Calculated properties

Compound  Symmetry  Case  Theory  Remark  Result
TaBiBa₂O₆  C2/m  nitrogen on the oxygen site (N_{O}), 8j site at (0.03, 0.27, 0.31), most favorable growth conditions for the defect  r2SCAN with HSE06 band edges  The perfect crystal gains by a distortion that a defect or a carrier set off in another calculation, so it is probably unstable at 0 K, and these numbers are for the undistorted form  formation energy in the -1 charge state with the Fermi level at the valence band maximum 4.18 eV
wurtzite CdSe  P6₃mc  silver on the cadmium site (Ag_{Cd}), in the growth limit that most favours this defect  r2SCAN+rVV10 with HSE06 band edges  further charges may be stable  formation energy in the 0 charge state with the Fermi level at the valence band maximum 0.80 eV; formation energy in the -1 charge state with the Fermi level at the valence band maximum 1.44 eV
wolframite-type TaScO₄  -  interstitial scandium (Scᵢ), in the growth limit that most favours this defect  r2SCAN with HSE06 band edges  -  formation energy in the +3 charge state with the Fermi level at the valence band maximum -8.75 eV; formation energy in the +2 charge state with the Fermi level at the valence band maximum -4.57 eV; formation energy in the +1 charge state with the Fermi level at the valence band maximum -0.06 eV; formation energy in the 0 charge state with the Fermi level at the valence band maximum 4.74 eV
LaSbS₂Br₂  P2₁/c  antisite antimony on the lanthanum sublattice (Sb_{La}), at (0.38, 0.62, 0.26), Wyckoff 4e, for the growth condition that minimizes the defect's E_f  r2SCAN+rVV10 with HSE06 band edges  further charges may be stable  formation energy in the 0 charge state with the Fermi level at the valence band maximum 0.59 eV; formation energy in the -1 charge state with the Fermi level at the valence band maximum 2.74 eV; formation energy in the -2 charge state with the Fermi level at the valence band maximum 5.37 eV
NiAs-type BaO  P63/mmc  K on Ba's site, in the growth that favours it most  r2SCAN with HSE06 band edges  -  formation energy in the 0 charge state with the Fermi level at the valence band maximum 0.69 eV; formation energy in the -1 charge state with the Fermi level at the valence band maximum 1.13 eV
ordered CdGe₀.₅Si₀.₅As₂  I4̄  vacancy on the silicon sublattice (V_{Si}), in the growth limit that most favours this defect  r2SCAN+rVV10 with HSE06 band edges  further charges may be stable  formation energy in the +2 charge state with the Fermi level at the valence band maximum 1.71 eV; formation energy in the +1 charge state with the Fermi level at the valence band maximum 1.76 eV; formation energy in the 0 charge state with the Fermi level at the valence band maximum 1.58 eV; formation energy in the -1 charge state with the Fermi level at the valence band maximum 2.56 eV; formation energy in the -2 charge state with the Fermi level at the valence band maximum 3.35 eV; formation energy in the -3 charge state with the Fermi level at the valence band maximum 4.49 eV
InAlSb2  P-4m2  interstitial Al, in the growth that favours it most  r2SCAN+rVV10 with HSE06 band edges  further charges may be stable  formation energy in the +2 charge state with the Fermi level at the valence band maximum 1.52 eV; formation energy in the 0 charge state with the Fermi level at the valence band maximum 2.97 eV
ZnNaP  P4/nmm  oxygen on the phosphorus site (O_{P}), in the growth limit that most favours this defect  r2SCAN with HSE06 band edges  further charges may be stable  formation energy in the +1 charge state with the Fermi level at the valence band maximum 1.33 eV; formation energy in the 0 charge state with the Fermi level at the valence band maximum 2.69 eV; formation energy in the -1 charge state with the Fermi level at the valence band maximum 3.86 eV
Sr2DyNbO6  P21/c  Li on Sr's site, in the growth that favours it most  r2SCAN with HSE06 band edges  -  formation energy in the +1 charge state with the Fermi level at the valence band maximum 1.48 eV; formation energy in the 0 charge state with the Fermi level at the valence band maximum 2.16 eV; formation energy in the -1 charge state with the Fermi level at the valence band maximum 3.19 eV
Bi₆MgO₁₆S₂  C2  tin on the bismuth site (Sn_{Bi}), Wyckoff 4c, x = 0.15, y = 0.51, z = 0.65, in the chemical potential limit that most favors the defect  r2SCAN with HSE06 band edges  -  formation energy in the 0 charge state with the Fermi level at the valence band maximum 1.93 eV; formation energy in the -1 charge state with the Fermi level at the valence band maximum 3.93 eV
Na2Ta4O11  R-3c  Ti on Ta's site, site 18e at 0.36 0 0.25, in the growth that favours it most  r2SCAN with HSE06 band edges  -  formation energy in the -1 charge state with the Fermi level at the valence band maximum 2.86 eV; formation energy in the -2 charge state with the Fermi level at the valence band maximum 7.43 eV
Pt₃Ta₂Se₈  Pbam  bromine on the selenium site (Br_{Se}), Wyck. 4h, x/a = 0.07, y/b = 0.37, z/c = 0.5, allowed chemical potentials that minimize the defect's E_f  r2SCAN with HSE06 band edges  further charges may be stable  formation energy in the +1 charge state with the Fermi level at the valence band maximum 0.39 eV; formation energy in the -1 charge state with the Fermi level at the valence band maximum 2.72 eV
CaAgP  P-62m  Ca on Ag's site, in the growth that favours it most  r2SCAN with HSE06 band edges  -  formation energy in the +1 charge state with the Fermi level at the valence band maximum 0.87 eV; formation energy in the 0 charge state with the Fermi level at the valence band maximum 1.02 eV
ScKO₂  R3̄m  interstitial oxygen (Oᵢ), in the growth limit that most favours this defect  r2SCAN with HSE06 band edges  further charges may be stable  formation energy in the +2 charge state with the Fermi level at the valence band maximum 2.15 eV; formation energy in the +1 charge state with the Fermi level at the valence band maximum 1.78 eV; formation energy in the 0 charge state with the Fermi level at the valence band maximum 2.84 eV; formation energy in the -1 charge state with the Fermi level at the valence band maximum 6.20 eV; formation energy in the -2 charge state with the Fermi level at the valence band maximum 9.46 eV
GaCdSbS  R3m  antisite antimony on the sulfur sublattice (Sb_{S}), in the growth limit that most favours this defect  r2SCAN+rVV10 with HSE06 band edges  -  formation energy in the 0 charge state with the Fermi level at the valence band maximum 0.79 eV; formation energy in the -1 charge state with the Fermi level at the valence band maximum 0.82 eV
BaZnO2  P3121  O vacancy, in the growth that favours it most  r2SCAN with HSE06 band edges  further charges may be stable  formation energy in the +2 charge state with the Fermi level at the valence band maximum -3.04 eV; formation energy in the +1 charge state with the Fermi level at the valence band maximum -1.02 eV; formation energy in the 0 charge state with the Fermi level at the valence band maximum 1.35 eV
AlZn₂AgSe₄  I4̄2m  magnesium on the aluminum site (Mg_{Al}), in the growth limit that most favours this defect  r2SCAN with HSE06 band edges  -  formation energy in the +1 charge state with the Fermi level at the valence band maximum 1.30 eV; formation energy in the 0 charge state with the Fermi level at the valence band maximum 1.26 eV; formation energy in the -1 charge state with the Fermi level at the valence band maximum 1.41 eV
Li₂O₂  C2/m  fluorine on the oxygen site (F_{O}), host decomposition products as atomic reservoirs  r2SCAN with HSE06 band edges  further charges may be stable  formation energy in the 0 charge state with the Fermi level at the valence band maximum 0.62 eV; formation energy in the -1 charge state with the Fermi level at the valence band maximum 3.21 eV
tetradymite (Bi₂Te₂S)  -  vacancy on the sulfur sublattice (V_{S}), in the growth limit that most favours this defect  r2SCAN+rVV10 with HSE06 band edges  further charges may be stable  formation energy in the +2 charge state with the Fermi level at the valence band maximum 0.10 eV; formation energy in the +1 charge state with the Fermi level at the valence band maximum 0.76 eV; formation energy in the 0 charge state with the Fermi level at the valence band maximum 1.42 eV
Ge  -  fluorine interstitial defect (Fᵢ), in the growth limit that most favours this defect  r2SCAN with HSE06 band edges  further charges may be stable  formation energy in the -1 charge state with the Fermi level at the valence band maximum 1.58 eV
ZnSr₂S₃  Pnma  aluminum on the zinc site (Al_{Zn}), in the growth limit that most favours this defect  r2SCAN with HSE06 band edges  further charges may be stable  formation energy in the +1 charge state with the Fermi level at the valence band maximum -2.05 eV
FeSi₂  Cmce  carbon on the silicon site (C_{Si}), Wyckoff position 16g (0.13, 0.04, 0.73), chemical potential limit giving the lowest defect formation energy  r2SCAN with HSE06 band edges  -  formation energy in the +2 charge state with the Fermi level at the valence band maximum 3.20 eV; formation energy in the +1 charge state with the Fermi level at the valence band maximum 2.95 eV; formation energy in the 0 charge state with the Fermi level at the valence band maximum 3.34 eV
titanite-type TaAlCaO₅  -  lanthanum on the calcium site (La_{Ca}), in the growth limit that most favours this defect  r2SCAN with HSE06 band edges  further charges may be stable  formation energy in the +1 charge state with the Fermi level at the valence band maximum -4.18 eV; formation energy in the 0 charge state with the Fermi level at the valence band maximum 0.62 eV
AlGeP  P3m1  silicon on the phosphorus site (Si_{P}), position 1c, fractional coordinates 2/3, 1/3, 0.41, growth conditions minimizing the defect's E_f  r2SCAN with HSE06 band edges  -  formation energy in the 0 charge state with the Fermi level at the valence band maximum 0.87 eV; formation energy in the -1 charge state with the Fermi level at the valence band maximum 0.91 eV
ordered Hg₀.₂₅Cd₀.₇₅Te  P4̄3m  antisite tellurium on the mercury sublattice (Te_{Hg}), in the growth limit that most favours this defect  r2SCAN+rVV10 with HSE06 band edges  -  formation energy in the +2 charge state with the Fermi level at the valence band maximum 1.01 eV; formation energy in the +1 charge state with the Fermi level at the valence band maximum 1.15 eV; formation energy in the 0 charge state with the Fermi level at the valence band maximum 1.51 eV; formation energy in the -1 charge state with the Fermi level at the valence band maximum 2.68 eV; formation energy in the -2 charge state with the Fermi level at the valence band maximum 3.88 eV
La₂OSeF₂  R3̄m  vacancy on the oxygen sublattice (V_{O}), in the growth limit that most favours this defect  r2SCAN with HSE06 band edges  further charges may be stable  formation energy in the +2 charge state with the Fermi level at the valence band maximum -3.73 eV; formation energy in the +1 charge state with the Fermi level at the valence band maximum -1.72 eV; formation energy in the 0 charge state with the Fermi level at the valence band maximum 1.28 eV; formation energy in the -1 charge state with the Fermi level at the valence band maximum 4.32 eV; formation energy in the -2 charge state with the Fermi level at the valence band maximum 7.80 eV
Ag₃AsS₄  I4̄2m  vacancy on the sulfur sublattice (V_{S}), in the growth limit that most favours this defect  r2SCAN with HSE06 band edges  further charges may be stable  formation energy in the 0 charge state with the Fermi level at the valence band maximum 0.63 eV
ZnP₂S₆  C2/c  interstitial sulfur (Sᵢ), in the growth limit that most favours this defect  r2SCAN with HSE06 band edges  further charges may be stable  formation energy in the 0 charge state with the Fermi level at the valence band maximum 0.99 eV; formation energy in the -1 charge state with the Fermi level at the valence band maximum 3.25 eV; formation energy in the -2 charge state with the Fermi level at the valence band maximum 6.17 eV
Mg₂SrN₂  P3̄m1  aluminum on the magnesium site (Al_{Mg}), in the growth limit that most favours this defect  r2SCAN with HSE06 band edges  -  formation energy in the +1 charge state with the Fermi level at the valence band maximum -1.31 eV; formation energy in the 0 charge state with the Fermi level at the valence band maximum 1.59 eV
WMg₃O₆  R3̄  fluorine on the oxygen site (F_{O}), 18f position, fractional coordinates 0.02, 0.2, 0.4, synthesis conditions most favouring the defect  r2SCAN with HSE06 band edges  further charges may be stable  formation energy in the +1 charge state with the Fermi level at the valence band maximum -3.15 eV; formation energy in the 0 charge state with the Fermi level at the valence band maximum 0.43 eV
B1 AgCl  -  vacancy on the silver sublattice (V_{Ag}), in the growth limit that most favours this defect  r2SCAN with HSE06 band edges  further charges may be stable; The perfect crystal gains by a distortion that a defect or a carrier set off in another calculation, so it is probably unstable at 0 K, and these numbers are for the undistorted form  formation energy in the 0 charge state with the Fermi level at the valence band maximum 0.98 eV; formation energy in the -1 charge state with the Fermi level at the valence band maximum 1.40 eV
ordered CdTe₀.₅Se₀.₅  P4̄m2  antisite selenium on the tellurium sublattice (Se_{Te}), in the growth limit that most favours this defect  r2SCAN+rVV10 with HSE06 band edges  -  formation energy in the 0 charge state with the Fermi level at the valence band maximum -0.04 eV